DFT results

According to HSE06 + SOC, an Al₀.₃₁₂₅Ga₀.₆₈₇₅As₀.₆₈₇₅Sb₀.₃₁₂₅/Al₀.₆₈₇₅Ga₀.₃₁₂₅As₀.₄₃₇₅Sb₀.₅₆₂₅ heterostructure on GaAs₀.₄₃₇₅Sb₀.₅₆₂₅(001) has a CBO (Al₀.₆₈₇₅Ga₀.₃₁₂₅As₀.₄₃₇₅Sb₀.₅₆₂₅ relative to Al₀.₃₁₂₅Ga₀.₆₈₇₅As₀.₆₈₇₅Sb₀.₃₁₂₅) of 0.440 eV, a VBO (Al₀.₃₁₂₅Ga₀.₆₈₇₅As₀.₆₈₇₅Sb₀.₃₁₂₅ relative to Al₀.₆₈₇₅Ga₀.₃₁₂₅As₀.₄₃₇₅Sb₀.₅₆₂₅) of 0.0647 eV, a theoretical band gap E_g of Al₀.₃₁₂₅Ga₀.₆₈₇₅As₀.₆₈₇₅Sb₀.₃₁₂₅ of 1.01 eV and a theoretical band gap E_g of Al₀.₆₈₇₅Ga₀.₃₁₂₅As₀.₄₃₇₅Sb₀.₅₆₂₅ of 1.51 eV.